[r2SCAN] cubic Ni₃CoSi₈ [Pm-3m, no. 221]: shear modulus = 85.6 GPa, Young's modulus = 221 GPa, Poisson ratio = 0.29, density = 4.98 g/cm³, hydrostatic bulk modulus = 177 GPa, universal anisotropy index = 0.86
[r2SCAN] rhombohedral RhAuS₂ [R-3m, no. 166]: shear modulus = 36.6 GPa, Young's modulus = 99.3 GPa, Poisson ratio = 0.36, density = 7.96 g/cm³, hydrostatic bulk modulus = 107 GPa, universal anisotropy index = 1.9
[r2SCAN] rhombohedral RhNaS₂ [R-3m, no. 166]: shear modulus = 40 GPa, Young's modulus = 102 GPa
[r2SCAN] tetragonal Pt₁₂TaY₃ [P4/mmm, no. 123]: shear modulus = 87.5 GPa, Young's modulus = 230 GPa, Poisson ratio = 0.31, density = 17.2 g/cm³, hydrostatic bulk modulus = 204 GPa, universal anisotropy index = 0.28
[r2SCAN] arsenopyrite-type RuSbTe [P21/c]: shear modulus = 81 GPa, Young's modulus = 197 GPa
[r2SCAN] tetragonal IrMn₃La₂Si₄ [P-4m2, no. 115]: shear modulus = 69 GPa, Young's modulus = 168 GPa
[r2SCAN] triclinic Ti₅Zr₃Fe₃Li₄Na₉O₂₇ [P1, no. 1]: shear modulus = 58 GPa, Young's modulus = 143 GPa
[r2SCAN] rhombohedral VTi₃C₄ [R-3m, no. 166]: shear modulus = 208 GPa, Young's modulus = 499 GPa
[r²SCAN+U] monoclinic Cr₂Zn₂O₇ [Cm, no. 8]: shear modulus = 39.4 GPa, Young's modulus = 106 GPa, Poisson ratio = 0.34, density = 4.33 g/cm³, hydrostatic bulk modulus = 102 GPa, universal anisotropy index = 0.76
[r2SCAN] cubic AlMnRh₂ [Fm-3m, no. 225]: shear modulus = 93.8 GPa, Young's modulus = 243 GPa, Poisson ratio = 0.30, density = 8.79 g/cm³, hydrostatic bulk modulus = 198 GPa, universal anisotropy index = 0.48
[r2SCAN] orthorhombic Ni₃Ca₂Ge₂ [Pmma, no. 51]: shear modulus = 42.8 GPa, Young's modulus = 110 GPa, Poisson ratio = 0.28, density = 5.35 g/cm³, hydrostatic bulk modulus = 82.9 GPa, universal anisotropy index = 0.86
[r²SCAN+rVV10] Sc5SbTe4 [Immm]: shear modulus = 36.0 GPa, Young's modulus = 92.2 GPa, Poisson ratio = 0.28, density = 5.66 g/cm³, hydrostatic bulk modulus = 70.0 GPa, universal anisotropy index = 2.2
[r2SCAN] LaO2 [P-1]: shear modulus = 42.7 GPa, Young's modulus = 113 GPa, Poisson ratio = 0.32, density = 5.77 g/cm³, hydrostatic bulk modulus = 100 GPa, universal anisotropy index = 0.77
[r2SCAN] SrMg5Ni2 [Immm]: shear modulus = 22.0 GPa, Young's modulus = 56.6 GPa, Poisson ratio = 0.29, density = 3.13 g/cm³, hydrostatic bulk modulus = 43.5 GPa, universal anisotropy index = 0.51
[r²SCAN+rVV10] triclinic C₂₅H₃₄O₃ [P1, no. 1]: shear modulus = 5.6 GPa, Young's modulus = 14.5 GPa, Poisson ratio = 0.28, density = 1.24 g/cm³, hydrostatic bulk modulus = 10.5 GPa, universal anisotropy index = 1.5
[r2SCAN] CaRh2Si2 [I4/mmm]: shear modulus = 83.7 GPa, Young's modulus = 207 GPa, Poisson ratio = 0.24, density = 6.04 g/cm³, hydrostatic bulk modulus = 129 GPa, universal anisotropy index = 0.27